DFT results

G0W0@r2SCAN (with r2SCAN's spin-orbit coupling added) run on orthorhombic Ca3Ge2O7 (Cmc21) finished: computed smallest direct gap from G0W0 with spin-orbit coupling = 5.38 eV, computed difference between the direct and fundamental band gaps (G0W0+SOC) = 0.14 eV
SOGGA11 run on hexagonal Pd-Cu-In compound Pd2Cu3In3 (P-62m), on the lattice of Pd2Au3In3 finished: DOS within ~0.2 eV of E_F = 0.254 states/eV per atom
r2SCAN run on monoclinic Co-Ir compound CoIr2 (Cm) finished: magnitude of the Co spin magnetic moment with spin-orbit coupling = 2.15 μB, total spin magnetic moment with spin-orbit coupling = 2.73 μB per formula unit
r2SCAN+rVV10 run on SnO0.061Se1.939 (P-3m1), statistically disordered mixed crystal finished: enthalpy of formation = -0.5 eV per atom
PET-OMAD-S (machine-learned potential) run on trigonal Y3PSb2 (P-3m1) finished: volume = 26 Å³/atom
r2SCAN run on monoclinic Ag2SiSe3 (Cc), at 6 GPa finished: volume = 21 Å³/atom
r2SCAN+rVV10 run on monoclinic CsAgPuSeS2 (P21/m) finished: n(Cs 5p) per atom summed over filled states = 6.0, cesium 5p band centre (filled states only, Fermi level at zero) = -8.40 eV, n(Ag 4d) per atom summed over filled states = 9.8, silver 4d band centre (filled states only, Fermi level at zero) = -3.91 eV, n(Pu 6d) per atom summed over filled states = 2.4, n(Pu 5f) per atom summed over filled states = 5.0
r2SCAN+rVV10 run on Ba3Nb2O8(01-12)/Pr2O2S(01-11) stack finished: ideal work of separation (W_sep) = 0.80 J/m², smallest cross-interface atomic separation = 2.46 Å, interface dipole Δ = -1.03 eV
r2SCAN with HSE06 band edges run on scheelite-type strontium chromate(VI), P atom occupying a Cr lattice site (remark: further charges may be stable) finished: ZPL position for electron capture by a center of charge 0 = 1.90 eV, Franck–Condon relaxation energy on electron trapping by the 0 charge state = 1.09 eV, avg. phonon energy (e⁻ capture at q = 0) = 65 meV, Huang–Rhys factor (lower bound) for electron capture in the 0 charge state = 16.9, classical activation energy for non-radiative electron capture by a centre of charge 0 = 0.15 eV, PL peak position for radiative electron capture by the 0 charge state = 0.81 eV
r2SCAN run on tetragonal KNaLaTaO5 (P4/nmm) finished: avg. Bader charge (K) = 0.86 e, avg. Bader charge (Na) = 0.87 e, avg. Bader charge (La) = 2.18 e, avg. Bader charge (Ta) = 2.82 e, avg. Bader charge (O) = -1.35 e
r2SCAN run on hexagonal Ti-Ni-Pt-Al compound Ti2NiPtAl2 (P-6m2) finished: second-order elastic constant C11 = 294 GPa, second-order elastic constant C12 = 135 GPa, second-order elastic constant C13 = 99.6 GPa, second-order elastic constant C33 = 204 GPa, second-order elastic constant C44 = 40.2 GPa
r2SCAN run on Nb2Pt (P42/mnm), Nb 3d core level, reference: niobium, in space group 229 finished: binding energy relative to the Fermi level = 203.02 eV, core-level shift = 0.72 eV, initial-state shift = 0.77 eV, final-state part of the XPS binding energy shift = -0.05 eV
r2SCAN run on Zr5TaSb3 (Immm) finished: mass per unit volume = 8.35 g/cm^3, decomposition energy (negative if stable) = 29 meV per atom, energy of cohesion = 5.57 eV per atom, electronic density of states at the Fermi level N(E_F) = 0.57 per eV per atom
r2SCAN+rVV10 run on trigonal manganese palladium telluride Mn2PdTe6 (P-31m) finished: magnitude of the Mn spin magnetic moment with spin-orbit coupling = 3.66 μB, total spin magnetic moment with spin-orbit coupling = 6.34 μB per formula unit
HSE06 run on monoclinic HfO2 (P21/c), Mg on Hf's site next to Sr on Hf's site (remark: the host may rearrange around Mg_Hf–Sr_Hf(0)) finished: total spin moment for q = 0 = 0 μB
r2SCAN+U run on tetragonal neodymium molybdenum oxide Nd2Mo2O7 (I41/a) finished: second-order elastic constant C11 = 305 GPa, second-order elastic constant C12 = 136 GPa, second-order elastic constant C13 = 134 GPa, second-order elastic constant C33 = 298 GPa, second-order elastic constant C44 = 88.4 GPa, second-order elastic constant C66 = 86.5 GPa
r2SCAN run on hexagonal Sc-Mn-Co compound Sc2MnCo3 (P63/mmc) finished: second-order elastic constant C11 = 215 GPa, second-order elastic constant C12 = 106 GPa, second-order elastic constant C13 = 69.2 GPa, second-order elastic constant C33 = 184 GPa, second-order elastic constant C44 = 24.1 GPa
strained cells' levels (r2SCAN, without spin-orbit coupling) run on tetragonal magnesium zinc telluride MgZn3Te4 (I-42m) finished: CBM deformation potential E_def = 5.6 eV
r2SCAN+rVV10 run on C15H12O4 (P21) finished: CBM effective mass = 13.00 m₀
r2SCAN run on CaGe2O5 (Pbam), self-trapped electron (remark: no self-trapped carrier was found) finished: polaron binding energy = 0.00 eV
r2SCAN+rVV10 run on Cmcm CrB(010) on R-3m KErS2(10-14) finished: smallest cross-interface atomic separation = 2.38 Å, interface dipole Δ = 1.10 eV
r2SCAN run on SrMgAu4Al2 (R-3m) finished: average Bader volume of Sr = 19.4 Å^3, average Bader volume of Mg = 5.1 Å^3, average Bader volume of Au = 29.0 Å^3, average Bader volume of Al = 10.0 Å^3
r2SCAN run on (0 1 0) monoclinic magnesium aluminum oxide Mg5Al7O16 surface (P2/m), top layer 2 O, then 2 Al finished: work function Φ = 7.2 eV
HSE06 run on RbSrYCl6 (P-31c) finished: computed bandgap = 6.8 eV